{"formula": "cobalt manganese germanide Co₂MnGe", "sg": "Fm-3m, No. 225", "case": "j: 0.0, double counting: fixed, bands: r2scan, kelvin: 600", "xc": "r²SCAN+DMFT at 600 K with J = 0 eV and a fixed double counting, paramagnetic, with an assumed rate for phonons", "remark": "with mostly assumed scattering", "electrical resistivity ρ of the paramagnetic phase at 600 K from DMFT [micro-ohm cm]": 61}